First-principles data

SnWMoSeS5 (Cm) by rev-vdW-DF2 => conventional cell volume 365.1 Å³, number of atoms in the cell 18
CoAu3Al4 (P-3m1) by HSE12s+SOC => unit cell volume 135.1 Å³, number of atoms in the cell 8
Fe4Co5 (I4/mmm) by r2SCAN (remark: doubtful: it relaxed to a cell whose proportions differ from the given one's by over 8%) => unit cell volume 204.5 Å³, number of formula units Z 2
K3Na(NO3)4 (R3) by r²SCANh => unit cell volume (hexagonal axes) 858.6 Å³, number of formula units Z 3
AlBN2 (P3m1) by SevenNet-0 (machine-learned potential) => unit-cell volume (Z = 1) 33.00 Å³
Cu3NbSe3S (R3m) by PBE+D3(BJ)-ATM => unit cell volume (hexagonal axes) 513.5 Å³, number of atoms in the cell 24, volume per atom 21.40 Å³
MgCdZn5Te7 (R3m) by MACE-MPA-0 (machine-learned potential) => volume of the unit cell (hexagonal axes, 42 atoms) 1321 Å³, volume per atom 31.45 Å³
Hg8S6TeSe (Cm) by PET-MAD-S 1.6 (machine-learned potential) => unit-cell volume 885.1 Å³, number of formula units Z 2, volume per atom 27.66 Å³
Cs2AgYCl6 (P4/mmm) by PBEsol => volume of the conventional unit cell (Z = 1) 308.3 Å³, volume per atom 30.83 Å³
ordered Cs0.5Rb0.5LuO2 (P-6m2) by MACE-MPA-0 (machine-learned potential) => conventional cell volume 138.0 Å³, number of atoms in the cell 8, volume per atom 17.25 Å³
GaAuO3 (Cmmm) by PBEsol => volume of the conventional unit cell (Z = 4) 229.6 Å³, volume per atom 11.48 Å³
WAg (Pmma) by rev-vdW-DF2 => unit cell volume (4 atoms) 65.85 Å³
cubic CsHgCl3 by r2SCAN => volume of the conventional unit cell 151.5 Å³, number of atoms in the cell 5, volume per atom 30.29 Å³
Fe15ScO24 (R-3) by r²SCAN+U => volume of the conventional unit cell (hexagonal axes, Z = 3) 1266 Å³, volume per atom 10.55 Å³
mercury titanate (R-3) by r²SCAN+U => unit-cell volume (hexagonal axes) 372.3 Å³, number of formula units Z 6
CdZn3S3Se (Cm) by HSE06 => unit cell volume 353.4 Å³, number of formula units Z 2
CdZn2SSe2 (Imm2) by r²SCAN+D4 => cell volume V 278.9 Å³, number of atoms in the cell 12
Nb4Co3PtSi8 (I-42m) by PET-OMat-S (machine-learned potential) => unit cell volume (32 atoms) 458.1 Å³
Sr2MnO2Cl2 (I4/mmm) by HSE06 => unit-cell volume 263.0 Å³, number of formula units Z 2
B8P3N5 (Cm) by SevenNet-l3i5 (machine-learned potential) (remark: doubtful: it relaxed to a cell whose proportions differ from the given one's by over 8%) => unit-cell volume (Z = 2) 258.4 Å³
La4CuNiO8 (C2/m) by r²SCAN+U => unit cell volume (Z = 2) 379.4 Å³
CaLaOs4Si4 (P4/mmm) by r²SCAN+rVV10 => unit-cell volume 173.3 Å³, number of atoms in the cell 10, volume per atom 17.33 Å³
bismuth oxysulphide (Pnnm) by PET-OMat-S (machine-learned potential) => volume of the conventional unit cell 184.2 Å³, number of atoms in the cell 10
Cu4Ni2Sn3Sb3 (R32) by PET-OMat-S (machine-learned potential) => cell volume (hexagonal axes) 671.6 Å³, number of formula units Z 3, volume per atom 18.65 Å³